First-principles data

* TmCuSi (thulium copper silicide) (space group P6_3/mmc): r2SCAN permittivity at 633 nm (ε1) -9.8, permittivity at 633 nm (ε2) 19
* ordered Hf0.5Zr2.5N2 (space group C2/m): r2SCAN permittivity at 633 nm (ε1) 0.72, permittivity at 633 nm (ε2) 20
* Sc-Cu-Al compound ScCu2Al2 (space group I4/mmm): r2SCAN permittivity at 633 nm (ε1) -4.0, permittivity at 633 nm (ε2) 18
* BiPtS (bismuth platinum sulfide) (space group P2_13): r2SCAN permittivity at 633 nm (ε1) 5.6, permittivity at 633 nm (ε2) 18
* MnNiP4 (manganese nickel phosphide) (space group P2/m): r2SCAN permittivity at 633 nm (ε1) 13, permittivity at 633 nm (ε2) 25
* Ca-Y-Pd-Ga compound CaYPd4Ga2 (space group P-6m2): r2SCAN permittivity at 633 nm (ε1) -5.1, permittivity at 633 nm (ε2) 8.4
* Sr-Ag-Au-In compound SrAg2AuIn (space group Imm2): r2SCAN permittivity at 633 nm (ε1) -16, permittivity at 633 nm (ε2) 11
* SrPt4Ge2 (strontium platinum germanide) (space group P4_2/mnm): r2SCAN permittivity at 633 nm (ε1) -1.7, permittivity at 633 nm (ε2) 24
* Ni-Ga-Al compound Ni2GaAl4 (space group R-3m): r2SCAN permittivity at 633 nm (ε1) -6.3, permittivity at 633 nm (ε2) 9.2
* Ba2ScPd7P3 (barium scandium palladium phosphide) (space group I-4m2): r2SCAN permittivity at 633 nm (ε1) 0.84, permittivity at 633 nm (ε2) 14
* Ba-Zn compound BaZn (space group Pm-3m): r2SCAN permittivity at 633 nm (ε1) -2.8, permittivity at 633 nm (ε2) 13
* ZrSe (zirconium selenide) (space group Pnma): r2SCAN permittivity at 633 nm (ε1) 4.8, permittivity at 633 nm (ε2) 15
* La-In-Ga compound La6In5Ga (space group Cmmm): r2SCAN permittivity at 633 nm (ε1) -2.1, permittivity at 633 nm (ε2) 22
* La6NP2Se3 (space group C2/m): r2SCAN+rVV10 permittivity at 633 nm (ε1) 4.2, permittivity at 633 nm (ε2) 0.92
* Ca-Mg-Al compound Ca4MgAl2 (space group R-3m): r2SCAN permittivity at 633 nm (ε1) 0.62, permittivity at 633 nm (ε2) 11
* Sc3Ni20B6 (scandium nickel boride) (space group Fm-3m): r2SCAN permittivity at 633 nm (ε1) -3.2, permittivity at 633 nm (ε2) 23
* filled skutterudite Os4Sb12Sr: r2SCAN permittivity at 633 nm (ε1) 26, permittivity at 633 nm (ε2) 8.7
* Y4RuIr3 (space group I4/mmm): r2SCAN permittivity at 633 nm (ε1) -7.1, permittivity at 633 nm (ε2) 10
* Sr2PdAg3In4 (space group P-4m2): r2SCAN permittivity at 633 nm (ε1) -15, permittivity at 633 nm (ε2) 10
* Pd-Bi compound Pd5Bi2 (space group Cccm): r2SCAN permittivity at 633 nm (ε1) -7.0, permittivity at 633 nm (ε2) 26
* C15 Laves phase CeRh2: r2SCAN permittivity at 633 nm (ε1) -6.4, permittivity at 633 nm (ε2) 29
* TaVW3 (space group Cmcm): r2SCAN permittivity at 633 nm (ε1) -1.9, permittivity at 633 nm (ε2) 25
* L11 AgPt (space group R-3m): r2SCAN permittivity at 633 nm (ε1) -8.7, permittivity at 633 nm (ε2) 15
* Zr-Be compound ZrBe5 (space group P6/mmm): r2SCAN permittivity at 633 nm (ε1) 5.5, permittivity at 633 nm (ε2) 18
* SrPtGe3 (space group I4mm): r2SCAN permittivity at 633 nm (ε1) 0.67, permittivity at 633 nm (ε2) 15
* MgMo4Rh5 (space group P4/mmm): r2SCAN permittivity at 633 nm (ε1) -4.6, permittivity at 633 nm (ε2) 42
* Pd-Au-Sn compound Pd5Au2Sn (space group I4/mmm): r2SCAN permittivity at 633 nm (ε1) -11, permittivity at 633 nm (ε2) 20
* Y-Zr-Rh compound Y4ZrRh5 (space group P4/mmm): r2SCAN permittivity at 633 nm (ε1) -3.8, permittivity at 633 nm (ε2) 10